Computed values

Ni-Au compound NiAu (P4/nmm) by r2SCAN → net moment 0.00 μB per formula unit
SrMn6O12 (C2/m) by r2SCAN+U → total magnetic moment per formula unit 0.00 μB
ThRu3B2 (P6/mmm) by r2SCAN → magnetic moment per formula unit 0.00 μB
Hf2AlSi2 (P4/mbm) by r2SCAN → net magnetic moment 0.00 μB per formula unit